[r2SCAN] Cu(F) alloy at 550 K: free energy of solute segregation to grain boundaries = -0.953 eV, solute segregation energy at the strongest trapping site = -1.23 eV, solute relaxation volume = 0.606 Å^3
[r2SCAN] Sn dissolved in Co (hcp) at 700 K: free energy of solute segregation to grain boundaries = -0.324 eV, solute segregation energy at the strongest trapping site = -0.574 eV, solute relaxation volume = 9.268 Å^3
[r2SCAN] C in Al at 600 K: free energy of solute segregation to grain boundaries = -0.486 eV, solute segregation energy at the strongest trapping site = -0.771 eV, solute relaxation volume = 6.55 Å^3